Ba8Rh2Ag (space group No. 12) | DFT-r2SCAN | distance to the convex hull 94 meV/atom | cohesive energy Ec 2.86 eV/atom | N(EF) 0.70 per eV per atom | bare Sommerfeld coefficient 18.0 mJ/(mol K²) | mass density 4.66 g cm⁻³
MgCo2Ga (space group P4/mmm) | DFT-r2SCAN | distance to the convex hull 161 meV/atom | cohesive energy Ec 3.49 eV/atom | N(EF) 0.45 per eV per atom | bare Sommerfeld coefficient 4.20 mJ/(mol K²) | mass density 6.72 g cm⁻³